MgCd2Zn3O6 (P31m) by PBEsol -> unit cell volume (Z = 1) 157.3 Å³
rhombohedral KHgN3O6 (#146) by MACE-MPA-0 (machine-learned potential) -> unit cell volume (hexagonal axes, 33 atoms) 533.9 Å³, volume per atom 16.18 Å³